Formula & Symmetry & Method & Remark & Formation energy [eV/atom] \\
\hline
schreibersite (NiFe2P) & - & DFT-r2SCAN & - & -0.3 \\
Al2AgS3I & Cm, #8 & WC & doubtful: it includes the strain energy of another functional's geometry & -0.8 \\
AlZn3 & Cmmm, #65 & optPBE-vdW & - & 0.0 \\
Cs2TlWF6 & Fm-3m & r2SCAN+U & - & -2.7 \\
BiPoCl & P3m1, #156 & r2SCAN+rVV10 & - & -0.7 \\
AgCu2F6 & C2/m & r2SCAN+U & - & -1.7 \\
YSGG (YSGG) & - & DFT-r2SCAN & - & -3.3 \\
LiMgPt3Si & R3m & DFT-HSE06 & - & -0.9 \\